At the r²SCAN+D3(BJ) level, Ta<sub>2</sub>ZnBr<sub>6</sub> (space group C2/m) shows a mean distance d<sub>avg</sub> of the 6 nearest atoms from the Zn site of 2.592 Å.